Within HSE06, ZrAuZn in P63/mmc is found to have a cell volume of 105.9 Å³, a number of atoms in the cell of 6 and a volume per atom of 17.65 Å³. Within HSE06, SrAl2S2Se2 in Cccm is found to have a unit cell volume (Z = 4) of 713.1 Å³. K2PtCl4F2 in I4/mmm was studied in r²SCAN, where its unit cell volume (18 atoms) equals 418.7 Å³. Within r²SCAN, Sr2Sb2Te in I4/mmm, no. 139 is found to have a unit cell volume (10 atoms) of 337.6 Å³ and a volume per atom of 33.76 Å³. Within r2SCAN+rVV10, CdZn3Ga4Sb4Te4 in Pm, no. 6 is found to have a unit cell volume of 464.5 Å³, a number of formula units Z of 1 and a volume per atom of 29.03 Å³. Within PET-OMAD-S (machine-learned potential), Mg6S3Se2Te in Cm, no. 8 is found to have a unit-cell volume (Z = 2) of 607.1 Å³ and a volume per atom of 25.30 Å³. Mg3ZnO4 in R-3m, no. 166 was studied in PBEsol+D3(BJ)+U, where its unit cell volume (hexagonal axes) equals 214.2 Å³ and its number of atoms in the cell equals 24. Within WC, NiAs-type BaO in P6_3/mmc, no. 194 is found to have a cell volume V of 80.95 Å³, a number of formula units Z of 2 and a volume per atom of 20.24 Å³. InSn2Te4 in I-42d, no. 122 was studied in PET-OMat-S (machine-learned potential), where its cell volume V equals 1005 Å³, its number of atoms in the cell equals 28 and its volume per atom equals 35.90 Å³. Ga3AlAs2P2 in Cm, no. 8 was studied in PBEsol, where its unit-cell volume equals 342.7 Å³, its number of formula units Z equals 2 and its volume per atom equals 21.42 Å³. Zr4Ta4Al3Ga in Amm2, no. 38 was studied in r²SCAN, where its volume of the unit cell equals 463.6 Å³, its number of formula units Z equals 2 and its volume per atom equals 19.32 Å³. Ti2NbAl5 in I4/mmm, no. 139 was studied in PET-OMAD-S (machine-learned potential), where its cell volume V (16 atoms) equals 250.2 Å³ and its volume per atom equals 15.64 Å³.